DFT results

Fm-3m Ag(100) on Fd-3m Ge(100) by r2SCAN+rVV10 with HSE06 band edges (remark: this method failed a lab check: a barrier's change between two metals on one substrate) -> n-SBH 0.635 eV, p-SBH 0.0356 eV; vs observed: Ag on Ge: Schottky barrier for electrons 0.54 eV (300 K, n-type)
Im-3m V(110) on Immm CsS(101) by r2SCAN+rVV10 with HSE06 band edges (remark: this method failed a lab check: a barrier's change between two metals on one substrate) -> n-SBH 0.28 eV, p-SBH 2.43 eV
rhombohedral ScAlCO(10-11) covered by cubic VN(100) by r2SCAN+rVV10 with HSE06 band edges (remark: this method failed a lab check: a barrier's change between two metals on one substrate) -> n-SBH 0.340 eV, p-SBH 0.829 eV
ZrAg on Ge(110) by r2SCAN with HSE06 band edges (remark: this method failed its lab check) -> n-SBH 0.58 eV, p-SBH 0.07 eV
Na(110) on SnO2(110) (rutile type) by r2SCAN+rVV10 with HSE06 band edges -> n-SBH -0.78 eV
TiS2/single-layer ZrS2 by r2SCAN+rVV10 with HSE06 band edges (remark: this method failed a lab check: a barrier's change between two contacts, against spectra) -> n-SBH 0.863 eV, p-SBH 1.12 eV
orthorhombic Sb2Se3(100) covered by AlB2-type YSi2(10-10) by r2SCAN+rVV10 with HSE06 band edges (remark: this method failed a lab check: a barrier's change between two metals on one substrate) -> n-SBH 0.143 eV, p-SBH 1.20 eV
Ag(111) on ZrO2(−111) (baddeleyite structure) by r2SCAN+rVV10 with HSE06 band edges -> n-SBH 1.44 eV
monolayer Sb2Te3 on Cu(100) by r2SCAN+rVV10 with HSE06 band edges (remark: this method failed a lab check: a barrier's change between two contacts, against spectra) -> n-SBH -0.278 eV, p-SBH 1.012 eV
V2H on InGaAs2(001) by r2SCAN with HSE06 band edges (remark: this method failed its lab check) -> n-SBH -0.10 eV, p-SBH 0.61 eV
Ti2Ga on SiGe(110) by r2SCAN with HSE06 band edges (remark: this method failed its lab check) -> n-SBH 0.50 eV, p-SBH 0.53 eV
orthorhombic Ba5Sb4(100) covered by cubic TiN(100) by r2SCAN+rVV10 with HSE06 band edges (remark: this method failed a lab check: a barrier's change between two metals on one substrate) -> n-SBH 0.200 eV, p-SBH 0.514 eV
VTe2/single-layer WSi2N4 by r2SCAN+rVV10 with HSE06 band edges (remark: this method failed a lab check: a barrier's change between two contacts, against spectra) -> n-SBH 1.70 eV, p-SBH 0.998 eV
orthorhombic CaSO4(100) covered by delafossite PtCoO2(01-12) by r2SCAN+rVV10 with HSE06 band edges (remark: this method failed a lab check: a barrier's change between two metals on one substrate) -> n-SBH 4.41 eV, p-SBH 3.81 eV
Fm-3m Ir(111) on C2/c Nb2O5(100) by r2SCAN+rVV10 with HSE06 band edges (remark: this method failed a lab check: a barrier's change between two metals on one substrate) -> n-SBH 0.96 eV, p-SBH 3.14 eV
Sc3Si5 on InAs(001) by r2SCAN with HSE06 band edges (remark: this method failed a lab check: a barrier's change between two contacts on one III–V crystal; this method failed a lab check: a barrier's change between two nitrides or other such compounds on Si or Ge) -> n-SBH -0.65 eV, p-SBH 0.90 eV
cubic GaP(111)B covered by fcc Al(111), coincidence cell 2 by r2SCAN+rVV10 with HSE06 band edges (remark: this method failed a lab check: a barrier's change between two metals on one substrate) -> n-SBH 1.52 eV, p-SBH 0.697 eV; vs observed: Al on GaP: Schottky barrier for electrons 1.05 eV (298 K, chemically prepared surface, photoresponse), Schottky barrier for holes 1.17 eV (interface Fermi level above valence band maximum)
CoSi2(110)/single-layer arsenene by r2SCAN+rVV10 with HSE06 band edges (remark: the sheet didn't stay whole; this method failed a lab check: a barrier's change between two contacts, against spectra) -> n-SBH 0.737 eV, p-SBH 1.37 eV
HfO2(011) [Pbca] covered by fcc Ag(111) by r2SCAN+rVV10 with HSE06 band edges (remark: this method failed a lab check: a barrier's change between two metals on one substrate) -> n-SBH 2.44 eV, p-SBH 3.57 eV
hexagonal BeO(10-10) covered by hexagonal Ru(10-10) by r2SCAN+rVV10 with HSE06 band edges (remark: this method failed a lab check: a barrier's change between two metals on one substrate) -> n-SBH 5.02 eV, p-SBH 4.57 eV
H_i at the NiSi(212)/Si(001) interface, impurity sheet density 1.69×10¹⁴ cm⁻² by HSE06 (remark: a nearly equal site gives another shift; an idealized interface; the same calculation in r2SCAN failed its lab check) -> barrier height for electrons (ΦB,n) 0.80 eV, p-type Schottky barrier height 0.35 eV
amorphous LuPrO3 on monolayer WS2 by r2SCAN with hybrid band edges (remark: a learned potential made the glass; this method failed its lab check; 4f levels left out) -> electron tunneling barrier 3.296 eV, hole tunneling barrier -0.086 eV
PtSn2 on SiGe(001) by r2SCAN with HSE06 band edges (remark: this method failed its lab check) -> n-SBH 0.82 eV, p-SBH 0.22 eV
Mo2B on Ga2AsSb(001) by r2SCAN with HSE06 band edges (remark: this method failed its lab check) -> n-SBH 0.29 eV, p-SBH 0.12 eV
Im-3m V(100) on Cmcm InBr(010) by r2SCAN+rVV10 with HSE06 band edges (remark: this method failed a lab check: a barrier's change between two metals on one substrate) -> n-SBH 0.572 eV, p-SBH 0.734 eV
rhombohedral Al2O3(0001) covered by fcc Pd(111) by r2SCAN+rVV10 with HSE06 band edges (remark: this method failed a lab check: a barrier's change between two metals on one substrate) -> n-SBH 5.30 eV, p-SBH 2.89 eV
ferroelectric orthorhombic HfO2(100) covered by tetragonal Ti3Ge(100) by r2SCAN+rVV10 with HSE06 band edges (remark: this method failed a lab check: a barrier's change between two metals on one substrate) -> n-SBH 1.44 eV, p-SBH 4.60 eV
monolayer MoS2 on RuO2(110) by r2SCAN+rVV10 with HSE06 band edges (remark: this method failed a lab check: a barrier's change between two contacts, against spectra) -> n-SBH 1.158 eV, p-SBH 0.919 eV
orthorhombic Ag2SiO3(001) covered by antiperovskite Ti3AlN(110) by r2SCAN+rVV10 with HSE06 band edges (remark: this method failed a lab check: a barrier's change between two metals on one substrate) -> n-SBH 0.26 eV, p-SBH 1.76 eV
hexagonal AlN(10-10) covered by tetragonal YB4(110) by r2SCAN+rVV10 with HSE06 band edges (remark: this method failed a lab check: a barrier's change between two metals on one substrate) -> n-SBH 2.71 eV, p-SBH 2.93 eV
orthorhombic SrZnO2(001) covered by rhombohedral Pt3Te4(0001) by r2SCAN+rVV10 with HSE06 band edges (remark: this method failed a lab check: a barrier's change between two metals on one substrate) -> n-SBH 1.94 eV, p-SBH 1.92 eV
Ta on In2AsP(001) by r2SCAN with HSE06 band edges (remark: this method failed a lab check: a barrier's change between two contacts on one III–V crystal; this method failed a lab check: a barrier's change between two nitrides or other such compounds on Si or Ge) -> n-SBH -0.0181 eV, p-SBH 0.769 eV